DFT results

ZrWRe [Imma] by DFT (r2SCAN) -> bulk modulus 245 GPa